DFT results

cubic CaO(100)/orthorhombic BaTiO3(010) interface | r²SCAN+rVV10 with HSE06 band edges | valence band offset ΔEv (positive if lower in the substrate): 1.32 eV | conduction band offset ΔEc (positive if lower in the substrate): 3.11 eV